DFT results

At the DFT-r2SCAN level, Sn<sub>2</sub>ZnSr in P2<sub>1</sub>/m, no. 11 shows a unit-cell volume (Z = 2) of 218.6 Å³.
According to PET-OMat-S (machine-learned potential), Li2O in Pnma has a cell volume V (12 atoms) of 94.42 Å³.
At the DFT-PBE level, PtFeGe<sub>2</sub> in P2<sub>1</sub>, no. 4 shows a unit cell volume of 120.0 Å³ and a number of formula units Z of 2.
According to PET-OMat-S (machine-learned potential), NiCo<sub>2</sub> in I4/mmm, no. 139 has a volume of the unit cell (Z = 2) of 64.87 Å³.
According to DFT-PBEsol, Bi<sub>3</sub>Th in Pm-3m, no. 221 has a unit cell volume (Z = 1) of 117.0 Å³ and a volume per atom of 29.24 Å³.
At the DFT-r2SCAN level, PaO2Br in Cmcm shows a cell volume of 354.2 Å³, a number of formula units Z of 4 and a volume per atom of 22.14 Å³.
At the PET-MAD-S 1.6 (machine-learned potential) level, Sn<sub>4</sub>InAu<sub>3</sub> in P-3m1, no. 164 shows a unit-cell volume of 393.1 Å³, a number of atoms in the cell of 16 and a volume per atom of 24.57 Å³.
At the TM level, AlCuPt<sub>2</sub> in P4/mmm, no. 123 shows a volume of the unit cell (Z = 1) of 54.29 Å³ and a volume per atom of 13.57 Å³.
At the MACE-MPA-0 (machine-learned potential) level, Sn<sub>3</sub>AgNi<sub>2</sub>Pd<sub>6</sub> in C2/m, no. 12 shows a volume of the conventional unit cell (Z = 2) of 385.7 Å³ and a volume per atom of 16.07 Å³.
According to DFT-PBEsol, HfYLa<sub>2</sub> in Pmmm, no. 47 has a unit cell volume of 117.3 Å³, a number of atoms in the cell of 4 and a volume per atom of 29.32 Å³.
According to r2SCAN+rVV10, CdSr<sub>3</sub>Br<sub>6</sub>Cl<sub>2</sub> in C2/m, no. 12 has a volume of the conventional unit cell (Z = 2) of 807.4 Å³.
According to PET-MAD-S 1.6 (machine-learned potential), orthorhombic perovskite potassium niobium oxide has a unit cell volume (10 atoms) of 131.1 Å³ and a volume per atom of 13.11 Å³.
According to HSEsol, K<sub>3</sub>NaSeSCO<sub>3</sub> in P3, no. 143 has a volume of the unit cell (10 atoms) of 219.1 Å³.
At the PBE0 level, dipotassium disilicate in Cc, no. 9 shows a unit cell volume (Z = 12) of 1691 Å³.
At the r2SCAN+SOC level, Ti2RuGe2 in P4/mbm shows a conventional cell volume (Z = 2) of 154.0 Å³ and a volume per atom of 15.40 Å³.
At the r2SCAN+U level, V<sub>4</sub>O<sub>7</sub>F<sub>5</sub> in P1, no. 1 shows a volume of the conventional unit cell of 196.8 Å³ and a number of formula units Z of 1.